Computed values

* Al₆Au₁₂Ba (R3̄m): r²SCAN ⟨ε_2^inter⟩ (800–2500 nm) 64
* PdTiZr₂N (P4/mmm): r²SCAN ⟨ε_2^inter⟩ (800–2500 nm) 26
* IrSmSi₃ (I4mm): r²SCAN ⟨ε_2^inter⟩ (800–2500 nm) 27
* CrB-type GaLu: r²SCAN ⟨ε_2^inter⟩ (800–2500 nm) 25
* Hf₄NSe₅ (C2/m): r²SCAN ⟨ε_2^inter⟩ (800–2500 nm) 5.0
* Rh₃Nb₂Ti (Cmmm): r²SCAN ⟨ε_2^inter⟩ (800–2500 nm) 50
* BaPt5Au7 (Imm2): r²SCAN ⟨ε_2^inter⟩ (800–2500 nm) 41
* In₃AgZr₄ (I4/mmm): r²SCAN ⟨ε_2^inter⟩ (800–2500 nm) 31
* LaZnGeF (P4/nmm): r²SCAN ⟨ε_2^inter⟩ (800–2500 nm) 5.1
* AlRu₃Hf₂ (P4/mmm): r²SCAN ⟨ε_2^inter⟩ (800–2500 nm) 9.9
* Ag₂Pt₃ (P3̄m1): r²SCAN ⟨ε_2^inter⟩ (800–2500 nm) 43
* Ir₂VMg (P4/mmm): r²SCAN ⟨ε_2^inter⟩ (800–2500 nm) 27